DFT results

| Formula | Symmetry | Method | Remark | Result |
|---|---|---|---|---|
| CsCl-type FeV | - | r²SCAN | doubtful | cell volume V (2 atoms) 25.24 Å³; volume per atom 12.62 Å³ |
| AgInSnTe4 | I-4 | HSE | - | unit cell volume (14 atoms) 492.2 Å³; volume per atom 35.16 Å³ |
| Ir3Pt | Imm2 | GGA-PBEsol | - | cell volume V 114.8 Å³; number of formula units Z 2 |
| Ir | - | r²SCAN | - | cell volume (4 atoms) 56.80 Å³ |
| CSe2 | Pa-3 | rVV10 | - | cell volume V 347.3 Å³; number of formula units Z 4 |
| delafossite FeCuO2 | - | AM05 | doubtful: it relaxed to a cell whose proportions differ from the given one's by over 8% | unit cell volume (hexagonal axes) 115.9 Å³; number of atoms in the cell 12; volume per atom 9.657 Å³ |
| TaAuAgLiTe4 | P222 | r²SCAN | - | volume of the unit cell (8 atoms) 264.6 Å³ |
| ZnCa3O4 | Cmmm | GGA-PBEsol | - | cell volume (Z = 2) 200.5 Å³ |
| CuRhZn4 | I4/mmm | MACE-MPA-0 (machine-learned potential) | - | cell volume (Z = 2) 202.3 Å³ |
| Cu3Bi2AgO7 | P2/m | HSE | - | unit cell volume 347.4 Å³; number of formula units Z 2; volume per atom 13.36 Å³ |
| BiLaRb2Te2S2 | P2/m | CAM-B3LYP | - | unit cell volume (Z = 1) 288.9 Å³ |
| simple cubic Sn | - | DFT-LDA | - | cell volume (1 atom) 27.22 Å³ |